First-principles data

When CuTcO4Br in No. 12 is calculated with r²SCAN+U, the principal EFG component Vzz at the Cu site is 6.29 ×10²¹ V/m², the (Vxx − Vyy)/Vzz at the Cu site is 0.40, the unsigned quadrupole coupling constant (QCC) of Cu is 33.5 MHz, the frequency of the uppermost Cu NQR line is 17.2 MHz, the principal EFG component Vzz at the Tc site is 3.28 ×10²¹ V/m² and the (Vxx − Vyy)/Vzz at the Tc site is 0.62.
When the complex formed by a substitutional Mg impurity at the Si site and a Li interstitial (Mg_Si–Li_i) in α-quartz silica in No. 154 is calculated with r2SCAN (remark: the host may rearrange around Mg_Si–Li_i(+2)), the (2+/+) level relative to the valence band maximum is -0.57 eV.
When p-type carriers in AgZnGaTe3 in No. 8 is calculated with r²SCAN with spin–orbit coupling (remark: The undoped crystal's own electrons and holes change the coefficient by 10 μV/K or more up to 10¹⁸ per cm³ at 600 K and up to 10¹⁹ at 900 K, and the second set's often at heavier doping and lower temperature too. Those values, of which some even have their sign reversed, hang on the gap, and on giving electrons and holes the same relaxation time. r2SCAN usually makes a gap too narrow. HSE06 gives these bands a gap of 0.83 eV), the thermoelectric power (TEP) at 600 K with doping of 1e+18 per cubic centimetre is 418 μV/K, the thermoelectric power (TEP) at 600 K with doping of 1e+19 per cubic centimetre is 361 μV/K, the thermoelectric power (TEP) at 600 K with doping of 1e+20 per cubic centimetre is 185 μV/K and the thermoelectric power (TEP) at 600 K with doping of 1e+21 per cubic centimetre is 50 μV/K.
We ran r²SCAN+rVV10 on ordered Sr0.5Ca0.5Se in No. 129 and found that its valence-band hole effective mass within the ab plane is 0.76 mₑ and its mh* along c is 0.92 mₑ.